Calculated properties

Pt6Pd2Rh (space group C2/m, monoclinic) was studied in r²SCAN, where its Rh-site Vzz equals 5.42 ×10²¹ V/m² and its electric field gradient asymmetry η at the rhodium nucleus equals 0.03.
Within r²SCAN, cubic caesium lithium molybdate is found to have a Cs-site Vzz of 0.00 ×10²¹ V/m², a Li-site Vzz of 0.00 ×10²¹ V/m², a Mo-site Vzz of 0.00 ×10²¹ V/m², an O-site Vzz of 1.11 ×10²¹ V/m², an electric field gradient asymmetry η at the oxygen nucleus of 0.00 and a modulus of the oxygen nuclear quadrupole coupling e²Qq/h of 0.686 MHz.
Within r²SCAN, DySeO3Cl (space group Pnma, orthorhombic) is found to have a Se-site Vzz of -36.1 ×10²¹ V/m², an electric field gradient asymmetry η at the selenium nucleus of 0.17, a Cl-site Vzz of 5.31 ×10²¹ V/m², an electric field gradient asymmetry η at the chlorine nucleus of 0.33, a modulus of the chlorine nuclear quadrupole coupling e²Qq/h of 10.5 MHz and a highest ν_NQR(Cl) of 5.34 MHz.
Nb2AmCs2O7 (space group Cmcm, orthorhombic) was studied in r²SCAN, where its Cs-site Vzz equals 7.98 ×10²¹ V/m², its electric field gradient asymmetry η at the cesium nucleus equals 0.15, its modulus of the cesium nuclear quadrupole coupling e²Qq/h equals 0.662 MHz, its highest ν_NQR(Cs) equals 0.142 MHz, its Nb-site Vzz equals -7.94 ×10²¹ V/m² and its electric field gradient asymmetry η at the niobium nucleus equals 0.10.
HgAg2OCl2 (space group Cmc2_1, orthorhombic) was studied in r²SCAN, where its Cl-site Vzz equals 6.35 ×10²¹ V/m², its electric field gradient asymmetry η at the chlorine nucleus equals 0.96, its modulus of the chlorine nuclear quadrupole coupling e²Qq/h equals 12.5 MHz and its highest ν_NQR(Cl) equals 7.17 MHz.
Within r²SCAN, V6NiGa (space group Pm-3) is found to have a V-site Vzz of 3.36 ×10²¹ V/m², an electric field gradient asymmetry η at the vanadium nucleus of 0.53, a modulus of the vanadium nuclear quadrupole coupling e²Qq/h of 4.22 MHz, a highest ν_NQR(V) of 0.877 MHz, a Ni-site Vzz of 0.00 ×10²¹ V/m² and a Ga-site Vzz of 0.00 ×10²¹ V/m².
CrMnY2O6 (space group P2_1/c, monoclinic) was studied in r²SCAN+U, where its Y-site Vzz equals -7.15 ×10²¹ V/m², its electric field gradient asymmetry η at the yttrium nucleus equals 0.29, its Mn-site Vzz equals -1.91 ×10²¹ V/m², its electric field gradient asymmetry η at the manganese nucleus equals 0.56, its modulus of the manganese nuclear quadrupole coupling e²Qq/h equals 15.3 MHz and its highest ν_NQR(Mn) equals 4.34 MHz.
GaAg2La2 (space group C2/m, monoclinic) was studied in r²SCAN, where its Ga-site Vzz equals 3.63 ×10²¹ V/m², its electric field gradient asymmetry η at the gallium nucleus equals 0.65, its modulus of the gallium nuclear quadrupole coupling e²Qq/h equals 15.0 MHz and its highest ν_NQR(Ga) equals 8.00 MHz.